First-principles data

Mg2Zn2S3Te (R3m) by hybrid DFT (HSE06) => lowest q = 0 optical phonon frequency ν_opt (minus sign if imaginary) 35.10 cm⁻¹